Computed values

tetragonal HfTiPdAg (space group P4mm)
functional: DFT (r2SCAN)
magnetic moment per atom: 0.00 μB/atom

monoclinic Y₈Pd₂Cu (space group C2/m)
functional: DFT (r2SCAN)
magnetic moment per atom: 0.04 μB/atom

orthorhombic ordered MnSe₀.₅Te₀.₅ (space group Pmmn)
functional: LAK
remark: not the ground state
magnetic moment per atom: 2.50 μB/atom

rhombohedral Na₃Sc₄NbO₆N₂ (space group R-3m)
functional: r2SCAN+rVV10
magnetic moment per atom: 0.00 μB/atom

tetragonal Hf₅Co₄Ge (space group P4/mmm)
functional: HISS
remark: doubtful
magnetic moment per atom: 0.48 μB/atom

orthorhombic SrCrF₅ (space group P2₁2₁2₁)
functional: r2SCAN+U
magnetic moment per atom: 0.00 μB/atom

monoclinic AuTeO₄ (space group P2₁/c)
functional: DFT (r2SCAN)
magnetic moment per atom: 0.00 μB/atom

monoclinic Hg₈Cd₃TaTe₈S₄ (space group Cm)
functional: r2SCAN+rVV10
magnetic moment per atom: 0.00 μB/atom

hexagonal VFeSb (space group P6₃/mmc), uniaxially strained by +1.5% along [1-100]
functional: MS-PBEl
remark: doubtful
magnetic moment per atom: 0.51 μB/atom

tetragonal Ca₂CuNiN₂ (space group P4₂/mnm)
functional: DFT (r2SCAN)
magnetic moment per atom: 0.17 μB/atom

Cr2Se3 (space group P-31c)
functional: MS1
magnetic moment per atom: 1.20 μB/atom

hexagonal Ru₂W₃C₂N₃ (space group P-6m2)
functional: DFT (LDA)
magnetic moment per atom: 0.00 μB/atom